Calculated properties

According to r2SCAN+D3(BJ), Cs2H2S (C2/c) (remark: doubtful: it includes the strain energy of another functional's geometry) has an energy of formation of -0.81 eV per atom.
At the PBEsol level, CsSc5S8 (C2/m) shows an energy of formation of -1.96 eV per atom.
In experiments on SrH2 (Pnma), the formation enthalpy is -42.3 kcal/mol (distorted PbCl2 type). According to BEEF-vdW, with its ensemble's spread, cotunnite-type SrH2 has an energy of formation of -0.57 eV per atom.
According to r2SCAN+rVV10, cubic antiperovskite Sr3PbO has an energy of formation of -1.70 eV per atom.
At the r2SCAN level, Heusler TiMnCo2 (Fm-3m) shows an energy of formation of -0.38 eV per atom.
According to BLYP, SrNiGaGe2 (I4mm) has an energy of formation of -0.44 eV per atom.
According to rVV10, VPt2S6 (C2/m) has an energy of formation of -0.56 eV per atom.
According to r2SCAN, GaSiO3 (P2_1) has an energy of formation of -2.43 eV per atom.
According to MS1, SrPbCl4 (P4/mmm) has an energy of formation of -1.89 eV per atom.
According to r2SCAN+D4, Li2MoO3(TeO3) (P2_1/c) has an energy of formation of -1.97 eV per atom.
According to SevenNet-l3i5 (machine-learned potential), Sn2ZnO2Cl2 (C2/m) has an energy of formation of -1.25 eV per atom.
At the r2SCAN+U level, PtWO4 (Cmmm) shows an energy of formation of -1.41 eV per atom.
At the r2SCAN level, LiNpBe2H8 (P-3m1) shows an energy of formation of -0.34 eV per atom.
According to r2SCAN, Ti2NiZn3 (P6/mmm) has an energy of formation of -0.24 eV per atom.
At the r2SCAN level, Ru2VGe (P4/mmm) shows an energy of formation of -0.34 eV per atom.
According to r2SCAN, Rh2ZnSi (Fm-3m) has an energy of formation of -0.69 eV per atom.
At the r2SCAN level, TaMo5HTe8 (P3_1) shows an energy of formation of -0.31 eV per atom.
According to PBEsol, Mg2PbS3 (P-3m1) has an energy of formation of -1.14 eV per atom.
According to r2SCAN, ordered In0.5Al0.5S (I-42d) has an energy of formation of -0.88 eV per atom.
According to r2SCAN, CdZn2SeTe2 (P3m1) has an energy of formation of -0.60 eV per atom.
At the WC level, AuCu3Zn4 (P4/mmm) (remark: doubtful: it includes the strain energy of another functional's geometry) shows an energy of formation of -0.18 eV per atom.
At the r2SCAN+rVV10 level, PbBi2S4 (Pnma) shows an energy of formation of -0.52 eV per atom.
At the r2SCAN level, LaAu2Ge2 (I4/mmm) shows an energy of formation of -0.64 eV per atom.
At the r2SCAN+D3(BJ) level, PtSnTe3S (P3m1) shows an energy of formation of -0.35 eV per atom.